DFT results

beryllium telluride (P4_2/mnm), at 2 GPa
functional: DFT-r2SCAN
min. optical phonon freq. at Γ (imag. as negative): 12.06 cm^-1
average lattice thermal conductivity at 300 K: 27.77 W/(m K)
phonon thermal conductivity perpendicular to the c-axis at 300 K: 21.85 W/(m K)
κL,c(300 K): 39.62 W/(m K)
directionally averaged lattice thermal conductivity at 300 K without isotope scattering: 33.38 W/(m K)

BaCaMo4O8 (Amm2), +3.6% uniaxial strain along [001]
functional: DFT-r2SCAN
min. optical phonon freq. at Γ (imag. as negative): 84.92 cm^-1

In3GaP2Sb2 (R3m)
functional: DFT-HSE06
min. optical phonon freq. at Γ (imag. as negative): 33.49 cm^-1

Ca4N2ClI (R-3m), -1.2% biaxial strain in the (11-20) plane
functional: SevenNet-l3i5 (machine-learned potential)
min. optical phonon freq. at Γ (imag. as negative): 56.99 cm^-1

Cd2Sn2NAs3 (C2)
functional: SOGGA
min. optical phonon freq. at Γ (imag. as negative): 43.26 cm^-1

ZnPbSn2P3Sb (P1), +1% biaxial strain in the (100) plane, other dimensions held
functional: DFT-PBEsol
min. optical phonon freq. at Γ (imag. as negative): 50.46 cm^-1

LaPdZnSi2 (I-4m2), on the lattice of LaPdZnGe2
functional: PET-OMAD-S (machine-learned potential)
min. optical phonon freq. at Γ (imag. as negative): 67.22 cm^-1

Zr4SiC2S (P-6m2)
functional: DFT-PBEsol
min. optical phonon freq. at Γ (imag. as negative): 95.86 cm^-1